Simulation summary

NaHg4SbTe3 (P-43m) by r2SCAN+rVV10 → unit-cell volume 292.7 Å³, number of formula units Z 1, volume per atom 32.52 Å³
Mg2PdAl (#216) by PET-MAD-S 1.6 (machine-learned potential) → unit-cell volume (Z = 4) 263.4 Å³
Zr4Ni5Pt3Sn4 (P-43m) by DFT-PBEsol → unit-cell volume 260.5 Å³, number of formula units Z 1
Ba2GaSbO6 (Fm-3m) by DFT-HSE06 → unit-cell volume 520.1 Å³, number of formula units Z 4
B2 cobalt aluminide by DFT-PBEsol → unit-cell volume (Z = 1) 22.47 Å³
alpha-ferric oxide (#167) by DFT-PBEsol (remark: doubtful) → unit-cell volume (hexagonal axes) 253.9 Å³, number of formula units Z 6
ordered Hf0.25Ti0.75Si (#26) by DFT-r2SCAN → unit-cell volume (16 atoms) 245.6 Å³
Cs2GeCl5I (I4mm) by DFT-PBEsol → unit-cell volume 573.9 Å³, number of formula units Z 2
Ti2WAl (#123) by rMS-RPBEl → unit-cell volume (4 atoms) 64.79 Å³, volume per atom 16.20 Å³
Zr3NO (R-3) by DFT-PBEsol → unit-cell volume (hexagonal axes, Z = 6) 422.3 Å³
MgNi3B2 (#180) by DFT-r2SCAN → unit-cell volume 176.6 Å³, number of formula units Z 3
GeMoO4 (#109) by DFT-HSE06 → unit-cell volume (Z = 4) 247.2 Å³